Simulation summary

When CuPt$_3$Ba$_8$ (space group R$\bar{3}$m, #166) is calculated with optB86b-vdW, the volume of the conventional unit cell (hexagonal axes) is 1567 Å³ and the number of atoms in the cell is 36.

We ran DFT-HSE06 on LaSeI (space group Pnma, #62) (remark: doubtful: the result may have an error that comes from the set-up or the analysis) and found that its unit cell volume is 533.3 Å³, its number of atoms in the cell is 12 and its volume per atom is 44.44 Å³.

When PbPt$_6$Ta (space group Amm2, #38) is calculated with DFT-PBEsol, the cell volume (Z = 6) is 777.5 Å³.

When Ni$_3$ScGe$_2$ (space group C2/m, #12) is calculated with DFT-r2SCAN, the unit-cell volume (Z = 6) is 499.3 Å³.

When Zn$_3$CdMg$_2$O$_6$ (space group R3, #146) is calculated with DFT-PBEsol, the cell volume (hexagonal axes, 36 atoms) is 447.7 Å³ and the volume per atom is 12.44 Å³.

When Ga$_2$AgNaS$_2$Te$_2$ (space group C2, #5) is calculated with MACE-MPA-0+D3(BJ) (machine-learned potential), the cell volume (16 atoms) is 406.0 Å³ and the volume per atom is 25.38 Å³.

We ran DFT-PBE on ordered Hf$_{0.5}$Zr$_{0.5}$W$_2$ (space group F$\bar{4}$3m, #216) and found that its cell volume V is 447.3 Å³ and its number of atoms in the cell is 24.

We ran DFT-r2SCAN on MgBa$_4$O$_5$ (space group P4/nmm, #129) and found that its cell volume V (Z = 2) is 376.8 Å³ and its volume per atom is 18.84 Å³.

We ran DFT-HSE06 on Ca3Sn2N2 (space group I4/mmm) and found that its cell volume (Z = 2) is 280.6 Å³ and its volume per atom is 20.04 Å³.

When SrZrNi2Sb2 (space group R3m) is calculated with SevenNet-0 (machine-learned potential), the unit cell volume (hexagonal axes, Z = 3) is 419.3 Å³.

We ran DFT (LDA) on GaAuO$_2$ (space group P6$_3$/mmc, #194) and found that its unit cell volume is 93.69 Å³ and its number of atoms in the cell is 8.

We ran DFT-r2SCAN on RuCu$_2$O$_5$ (space group P$\bar{1}$, #2) and found that its unit cell volume is 166.9 Å³, its number of formula units Z is 2 and its volume per atom is 10.43 Å³.